| Compound | Space group | Functional | Result |
|---|---|---|---|
| HfCo2Zn | P4/mmm | DFT (r2SCAN) | states at Fermi level with spin-orbit coupling 0.28 per eV per atom; cohesive energy with spin-orbit coupling 4.43 eV/atom |
| SmCuIn | P-62m | DFT (r2SCAN) | interband ε2 (3 eV) 15; interband ε2 (5 eV) 7.1 |